Calculated properties

crystal	symmetry	method	remark	result
C16H17N3O4	P-1	r2SCAN+rVV10 shifted to the HSE06 gap	-	RI at 589 nm (50° from the c axis) 1.55; refractive index at 589 nm nearly normal to the bc plane 1.95; index of refraction at 589 nm along a principal axis tilted 35° from b 2.80
triclinic AlTiO₃	P1, #1	r2SCAN+U	-	B/G 2.04; compressional wave velocity 9.40 km/s; transverse elastic wave velocity v$_{t}$ 5.12 km/s; Debye-averaged speed of sound 5.71 km/s; Debye temperature (Θ$_{D}$) 799 K; minimum lattice thermal conductivity κ$_{min}$ 2.4 W/mK
C$_{13}$H$_{19}$F$_{2}$NO$_{5}$	P$\bar{1}$	HSE06 hybrid DFT	-	computed smallest direct band-gap energy E$_{g}$,dir 4.27 eV; computed band gap including spin-orbit coupling 4.24 eV
MgIn2GeO6	R3	r2SCAN meta-GGA	-	elastic stiffness C15 5.7 GPa
Ba20Ru11IrO48	Pm	r2SCAN meta-GGA	-	Ir magnetic moment -0.12 μB
bismuth magnesium titanate	R3	r2SCAN+rVV10	-	ΔH$_{f}$ -2.32 eV/atom
Cr$_{2}$Y$_{2}$O$_{7}$	I4$_{1}$/a	HSE06 hybrid DFT	-	computed smallest direct band-gap energy E$_{g}$,dir 2.26 eV
zinc tin trioxide	Pnma	r2SCAN meta-GGA	has imaginary modes	most negative vibrational frequency of the lattice -57 1/cm; highest lattice vibrational frequency 736 1/cm; maximum ω$_{LO}$(Γ) 736 1/cm
Sc2RhGa3	Fmmm	r2SCAN meta-GGA	-	per-atom electron population of the occupied Sc(3d) states 1.8; E$_{F}$-referenced center of mass of the occupied Sc 3d partial DOS -2.20 eV; per-atom electron population of the occupied Rh(4d) states 8.4; E$_{F}$-referenced center of mass of the occupied Rh 4d partial DOS -2.57 eV; per-atom electron population of the occupied Ga(4s) states 1.1; E$_{F}$-referenced center of mass of the occupied Ga 4s partial DOS -6.99 eV
PuVO5	C2/c	r2SCAN meta-GGA	-	total magnetic moment per atom 0.43 μB/atom
monoclinic CaPtH₃	C2/c, #15	HSE06 hybrid DFT	-	computed energy band gap 2.13 eV
CsAgSe	Cmcm	r2SCAN+rVV10 shifted to the HSE06 gap	-	long-wavelength limit of the optical refractive index n$_{∞}$ 2.07; electronic dielectric constant 4.29; index of refraction at 589 nm 2.21; birefringence in the long-wavelength limit 0.325; birefringence (λ = 589 nm) 0.471; V$_{d}$ 8.5